Simulation summary

Task: estimate the r2SCAN result for Zr3Mn4Si4 in Immm.
Answer: volume 16 Å³ per atom